Simulation summary

When PbClBr (Pnma, no. 62) is calculated with HSE, the volume of the conventional unit cell (Z = 4) is 346.6 Å³ and the volume per atom is 28.89 Å³.

We ran PET-MAD-S 1.6 (machine-learned potential) on BaS2 (I4/mmm) and found that its volume of the conventional unit cell is 170.3 Å³ and its number of formula units Z is 2.